Computed values

r2SCAN+rVV10 run on MnNi6As (Fm-3m) finished: second-largest principal plasma energy ħω_p as a fraction of the largest = 1, total solar absorptance of a smooth, flat surface = 37 %, visible light transmittance of a film 10 nm thick = 17 %, −ε′/ε″ (1550 nm) = 0.00, reflectivity at 1550 nm = 67 %, variation of reflectance R with polarisation at 1550 nm = 0 points
r²SCAN run on MgIrB (P6222) finished: second-largest principal plasma energy ħω_p as a fraction of the largest = 1, total solar absorptance of a smooth, flat surface = 53 %, visible light transmittance of a film 10 nm thick = 25 %, −ε′/ε″ (633 nm) = 0.00, reflectivity at 633 nm = 46 %, variation of reflectance R with polarisation at 633 nm = 14 points
r²SCAN run on NdPd2Sn2 (P4/nmm) finished: second-largest principal plasma energy ħω_p as a fraction of the largest = 1, total solar absorptance of a smooth, flat surface = 41 %, visible light transmittance of a film 10 nm thick = 41 %, −ε′/ε″ (633 nm) = 0.52, reflectivity at 633 nm = 56 %, variation of reflectance R with polarisation at 633 nm = 11 points
r²SCAN run on Sc₆Sb₂TeI₆ (P3̄m1) finished: second-largest principal plasma energy ħω_p as a fraction of the largest = 1, total solar absorptance of a smooth, flat surface = 69 %, visible light transmittance of a film 200 nm thick = 10 %, −ε′/ε″ (555 nm) = 0.00, reflectivity at 555 nm = 13 %, variation of reflectance R with polarisation at 555 nm = 7 points
r²SCAN run on tetrapalladium sulfide (P4̄2₁c) finished: second-largest principal plasma energy ħω_p as a fraction of the largest = 1, total solar absorptance of a smooth, flat surface = 45 %, visible light transmittance of a film 10 nm thick = 32 %, −ε′/ε″ (633 nm) = 0.01, reflectivity at 633 nm = 50 %, variation of reflectance R with polarisation at 633 nm = 2 points